Simulation summary

Crystal; Space group; Theory; Result
In2Al2PAs3; R3m; DFT (r2SCAN); "cell volume V (hexagonal axes) 480.8 Å³; number of atoms in the cell 24"
Ti4NiAg; P4/mmm; MACE-MPA-0 (machine-learned potential); "cell volume V 96.01 Å³; number of formula units Z 1"
LiNaSO4; I-4; PBEsol+D3; cell volume V (14 atoms) 187.1 Å³
B4O5S; C2; DFT (PBE); cell volume V (40 atoms) 1230 Å³
In5PAs4; Imm2; DFT (PBEsol); "cell volume V 553.0 Å³; number of formula units Z 2"
CrMoRu6; P-6m2; LAK; "cell volume V 112.8 Å³; number of formula units Z 1"
Cs2PuO2F4; C2/m; SevenNet-0 (machine-learned potential); "cell volume V (Z = 2) 384.0 Å³; volume per atom 21.34 Å³"
RbY3Hf2O9; P21/m; DFT (PBEsol); "cell volume V 835.2 Å³; number of atoms in the cell 60"
La2AuZnGe2; P-6m2; PET-MAD-S 1.6 (machine-learned potential); cell volume V (Z = 1) 141.9 Å³
BeBPS; Pmm2; hybrid DFT (HSE06); "cell volume V (Z = 1) 52.16 Å³; volume per atom 13.04 Å³"
(SCl3)2(S2O7); C2; r²SCAN+D4; cell volume V (Z = 2) 721.8 Å³
NbCu; P4/mmm; DFT (PBEsol); "cell volume V 28.94 Å³; number of formula units Z 1"